Calculated properties

At the r2SCAN+rVV10 level, GaInCs$_2$Br$_6$ (space group Fm$\bar{3}$m) shows a ΔH$_f$ of -1.39 eV per atom.